First-principles data

| Crystal | Symmetry | Functional | Result |
|---|---|---|---|
| Hf3Rh2Zn3 | P-62m | r2SCAN meta-GGA | field gradient Vzz (Zn) -4.22 ×10²¹ V/m²; field gradient's asymmetry (Zn) 0.70; quadrupole coupling size (Zn) 12.4 MHz; highest NQR line (Zn) 3.46 MHz |
| Rh6Sn3B2Bi2 | P-62m, no. 189 | r2SCAN meta-GGA | field gradient Vzz (Rh) -2.63 ×10²¹ V/m²; field gradient's asymmetry (Rh) 0.70; field gradient Vzz (Sn) -16.6 ×10²¹ V/m²; field gradient's asymmetry (Sn) 0.93; field gradient Vzz (Bi) 37.7 ×10²¹ V/m²; field gradient's asymmetry (Bi) 0.00 |
| ZnInCl5 | C2/c, no. 15 | r2SCAN+rVV10 | field gradient Vzz (Zn) -2.60 ×10²¹ V/m²; field gradient's asymmetry (Zn) 0.77; quadrupole coupling size (Zn) 7.67 MHz; highest NQR line (Zn) 2.11 MHz; field gradient Vzz (In) -4.33 ×10²¹ V/m²; field gradient's asymmetry (In) 0.41 |
| LiV3OF11 | P21, no. 4 | r2SCAN+U+rVV10 | field gradient Vzz (Li) 0.068 ×10²¹ V/m²; field gradient's asymmetry (Li) 0.29; quadrupole coupling size (Li) 0.066 MHz; highest NQR line (Li) 0.033 MHz; field gradient Vzz (O) 2.88 ×10²¹ V/m²; field gradient's asymmetry (O) 0.59 |